[experimental] Cu (low-temperature linear term, rough value): Sommerfeld coefficient = 0.669 mJ/(mol K²)
[experimental] Os (P63/mmc, A3): Sommerfeld coefficient = 2.35 mJ/(mol K²)